First-principles data

With PBEsol, we obtain for CdMg₂O₃ (space group P-3m1, No. 164) a volume of the conventional unit cell (6 atoms) of 63.30 Å³ and a volume per atom of 10.55 Å³.

Calculations on NbHf₄ (space group P-3m1, No. 164) with PET-OMat-S (machine-learned potential) yield a unit cell volume (10 atoms) of 217.5 Å³ and a volume per atom of 21.75 Å³.